Computed values

When monoclinic Ni<sub>5</sub>Pd<sub>3</sub>B<sub>4</sub> in Cm, #8 is calculated with GGA-PBEsol, the unit cell volume (Z = 2) is 247.9 Å³.
We ran r²SCAN+rVV10 on orthorhombic TlOBr in Pmmn, #59 and found that its unit cell volume is 137.2 Å³, its number of atoms in the cell is 6 and its volume per atom is 22.87 Å³.
When rhombohedral Y<sub>2</sub>SiTe in R-3m, #166 is calculated with r²SCAN+rVV10, the unit cell volume (hexagonal axes) is 327.1 Å³ and the number of formula units Z is 3.
We ran BEEF-vdW on orthorhombic LaAuIn<sub>3</sub> in Fmm2, #42 and found that its unit cell volume (Z = 4) is 535.2 Å³.
When tetragonal FePdNi<sub>2</sub> in P4/mmm, #123 is calculated with MACE-MPA-0 (machine-learned potential), the unit cell volume (4 atoms) is 49.93 Å³.
We ran r²SCAN+SOC on tetragonal ThPb in P4/mmm, #123 and found that its unit cell volume (2 atoms) is 59.92 Å³ and its volume per atom is 29.96 Å³.
When cubic Ti<sub>6</sub>InGa in Pm-3, #200 is calculated with r²SCAN, the unit cell volume is 137.3 Å³, the number of formula units Z is 1 and the volume per atom is 17.16 Å³.
We ran r²SCAN on cubic MgHfIr<sub>2</sub> in Fm-3m, #225 and found that its unit cell volume (16 atoms) is 254.7 Å³.
When BaInAlGe2 in P3m1 is calculated with rev-vdW-DF2, the unit cell volume (Z = 1) is 138.3 Å³.
When monoclinic Sc<sub>6</sub>Si<sub>2</sub>TeSe<sub>3</sub> in C2, #5 is calculated with GGA-PBEsol (remark: doubtful: it relaxed to a cell whose proportions differ from the given one's by over 8%), the unit cell volume (24 atoms) is 492.4 Å³.
We ran PBE+D3(BJ) on trigonal SnTiSe<sub>4</sub> in P-3m1, #164 and found that its unit cell volume (12 atoms) is 270.4 Å³.
When trigonal Ag<sub>2</sub>IrBr<sub>6</sub> in P-31m, #162 is calculated with r²SCAN+rVV10, the unit cell volume (9 atoms) is 240.3 Å³.
We ran LDA on trigonal ordered Si<sub>1.5</sub>Ge<sub>0.5</sub>C in P3m1, #156 and found that its unit cell volume (6 atoms) is 75.76 Å³.
We ran rVV10 on tetragonal Pb<sub>2</sub>OS in P-4m2, #115 and found that its unit cell volume is 94.54 Å³ and its number of atoms in the cell is 4.
When Li2In3SbO8 in R-3m is calculated with r²SCAN, the unit cell volume (hexagonal axes) is 539.7 Å³ and the number of formula units Z is 3.
We ran r²SCAN on trigonal LiIr<sub>4</sub>Pt<sub>2</sub>Cu in P3m1, #156 and found that its unit cell volume is 111.7 Å³ and its number of formula units Z is 1.